Calculated properties

r²SCAN+rVV10 gives BaCa$_{2}$Sb$_{2}$ (barium calcium antimonide) (space group P$\bar{3}$m1) a highest lattice vibrational frequency of 214 1/cm, a frequency of the uppermost LO branch as q → 0 of 206 1/cm, an arithmetic mean of the phonon frequencies of 118 1/cm, a Debye temperature from the first moment of the phonon density of states of 226 K, a maximum phonon gap of 18 1/cm and a vibrational zero-point energy of 21.9 meV atom⁻¹.
HSE gives a ZnSnSb$_{2}$(110) [I$\bar{4}$2d]/ZnTe(110) [F$\bar{4}$3m] junction (remark: not checked against measurements) an E$_{v}$(ZnSnSb$_{2}$) - E$_{v}$(ZnTe) of 0.84 eV and an E$_{c}$(ZnSnSb$_{2}$) - E$_{c}$(ZnTe) of -0.84 eV.
r²SCAN predicts that SrGeOS2 (space group P212121) has a highest polar longitudinal optical phonon frequency of 834 1/cm.
r²SCAN predicts that the Ba-Sr-Ca-Ni compound BaSrCa$_{2}$Ni (space group P4/mmm) has an average Bader volume of Ba of 38.0 Å³, an average Bader volume of Sr of 52.2 Å³, an average Bader volume of Ca of 27.7 Å³ and an average Bader volume of Ni of 55.0 Å³.
r²SCAN+rVV10 gives Mg(0001)/Ta-terminated TaN(0001) (tungsten carbide type) (remark: this method failed its lab check) a work of separation (WoS) of 2.82 J m⁻², a work of adhesion W$_{ad}$ (at most 2γ_metal) of 1.33 J m⁻² and an equilibrium contact angle of 0 deg.
GGA-PBEsol predicts that CaSr4O5 (space group C2/m) has a hole effective mass (harmonic mean over directions) of 0.808 m_0.
r²SCAN+rVV10 gives Bi$_{2}$Se$_{4}$Cl$_{7}$ (space group P$\bar{1}$) a formation energy from the elements of -0.81 eV atom⁻¹.
r²SCAN+U+rVV10 gives LiMn$_{5}$I$_{12}$ (lithium manganese iodide) (space group C2/m) a Mn 3d orbital occupancy per atom of 5.2, a Mn 3d-band center vs. E$_{F}$ (occupied states) of -3.96 eV, an I 5p orbital occupancy per atom of 5.5 and an I 5p-band center vs. E$_{F}$ (occupied states) of -1.95 eV.
r²SCAN predicts that Mg$_{2}$PtGe (magnesium platinum germanide) (space group P2$_{1}$/m) has a rigidity modulus of 33.5 GPa, a Young's modulus of 88.1 GPa, a transverse contraction ratio of 0.32, a mass density of 7.33 g/cm^3, an inverse volume compressibility of 75.6 GPa and a universal anisotropic index of 1.5.
r²SCAN+SOC predicts that electrons in InTa(PO4)2 (space group C2/m) has a thermoelectric power at room temperature and a carrier density of 1e+18 cm⁻³ of -608 μV/K, a thermoelectric power at room temperature and a carrier density of 1e+19 cm⁻³ of -412 μV/K, a thermoelectric power at room temperature and a carrier density of 1e+20 cm⁻³ of -227 μV/K and a thermoelectric power at room temperature and a carrier density of 1e+21 cm⁻³ of -87 μV/K.
HSE predicts that As on W's site in amorphous WO3 (mean over sites) (remark: this method missed its lab check; a learned potential made the glass) has an unrelaxed charge transition level from E$_{VBM}$, 0 → -1 in the 0 geometry of 3.13 eV, a vertical charge transition level below the CBM, charge 0 to -1 of 0.66 eV, an unrelaxed charge transition level from E$_{VBM}$, -2 → -1 in the -2 geometry of 1.65 eV, a vertical charge transition level below the CBM, charge -2 to -1 of 2.09 eV, an unrelaxed charge transition level from E$_{VBM}$, -3 → -2 in the -3 geometry of 0.96 eV and a vertical charge transition level below the CBM, charge -3 to -2 of 2.80 eV.
r²SCAN+rVV10 gives rhombohedral Rb4Y3UTe8 (space group #166) a 300 K effective density of valence-band states N$_{V}$ of 2e+20 cm^-3, an energy separation to the next valence band of the same spin of 0.00 eV and an energy separation between the spin-up and spin-down valence-band maxima of 1.28 eV.
GGA-PBEsol gives a neutral Fe vacancy (site 2 of 2) in Fe2CoPt (space group I-4m2) (36-atom cell, from the pure elements) an E$_{f}$ of 1.69 eV.
r²SCAN+rVV10 gives GeS (germanium monosulfide) (space group P2$_{1}$/m) an elastic stiffness constant C$_{11}$ of 50.3 GPa, an elastic stiffness constant C$_{12}$ of 15.0 GPa, an elastic stiffness constant C$_{13}$ of 11.3 GPa, an elastic stiffness constant C$_{22}$ of 119 GPa, an elastic stiffness constant C$_{23}$ of 8.1 GPa and an elastic stiffness constant C$_{33}$ of 40.9 GPa.
r²SCAN+SOC gives triclinic AuN2Te (space group #2) (remark: The undoped crystal's own electrons and holes change the coefficient by 10 μV/K or more up to 10¹⁸ per cm³ at 600 K and up to 10¹⁹ at 900 K, and the second set's often at heavier doping and lower temperature too. Those values hang on the gap, and on giving electrons and holes the same relaxation time. r2SCAN usually makes a gap too narrow. HSE06 gives these bands a gap of 1.13 eV) an intrinsic conductivity per unit relaxation time (σ/τ) along the best-conducting principal axis at T = 600 K of 0.011 ×10¹⁸ per Ω m s, an intrinsic conductivity per unit relaxation time (σ/τ) along the best-conducting principal axis at T = 900 K of 0.25 ×10¹⁸ per Ω m s, an undoped electrical conductivity over relaxation time along the second principal axis at 600 K of 0.0042 ×10¹⁸ per Ω m s, an undoped electrical conductivity over relaxation time along the second principal axis at 900 K of 0.089 ×10¹⁸ per Ω m s, a smallest principal value of intrinsic σ/τ at 600 K of 7.2e-05 ×10¹⁸ per Ω m s and a smallest principal value of intrinsic σ/τ at 900 K of 0.0012 ×10¹⁸ per Ω m s.
r²SCAN+rVV10 gives InS (indium monosulfide) (space group R$\bar{3}$m) a √⟨u²⟩ per Cartesian component for In at 298 K of 0.118 angstrom and a √⟨u²⟩ per Cartesian component for S at 298 K of 0.115 angstrom.
r²SCAN+rVV10 predicts that Sc$_{2}$Te$_{3}$ (scandium(III) telluride) (space group Pnma) has a formation energy from the elements of -1.35 eV atom⁻¹.
r²SCAN gives Li$_{15}$Nb$_{16}$O$_{48}$ (lithium niobium oxide) (space group R3) an inverse volume compressibility of 111 GPa.
PET-OMat-S (machine-learned potential) gives NaAg2AlCl6 (space group R3) a formation energy from the elements of -1.29 eV atom⁻¹.
r²SCAN+U gives Mn$_{2}$OF$_{3}$ (space group Cmcm) a net magnetic moment μ of 1.50 μB per atom.
r²SCAN gives the (10-10) surface of La2Pd3Zn6 (space group P-62m) (6.6 Å film) a workfunction of 3.38 eV.
r²SCAN gives the La-Zn-Al compound La$_{12}$ZnAl$_{3}$ (space group P4/mmm) a first-neighbor distance r(La–La) of 3.48 angstrom, a first-neighbor distance r(La–Al) of 3.50 angstrom and a first-neighbor distance r(La–Zn) of 3.51 angstrom.
r²SCAN predicts that K4Hf5O12 (space group P-3m1) has a m*$_{DOS}$ (electrons) of 1.1 m_0, an effective conduction band density of states (300 K) of 3e+19 cm^-3, an energy of the next conduction band above the lowest one of 0.87 eV, a valence-band hole effective mass of 2.3 m_0, a hole DOS effective mass of 2.9 m_0 and a 300 K effective density of valence-band states N$_{V}$ of 1.2e+20 cm^-3.
r²SCAN gives TiMnCo2Pt2Al2 (space group P-4m2) an average Bader volume of Ti of 8.9 Å³, an average Bader volume of Mn of 10.4 Å³, an average Bader volume of Co of 14.3 Å³, an average Bader volume of Pt of 24.8 Å³ and an average Bader volume of Al of 5.9 Å³.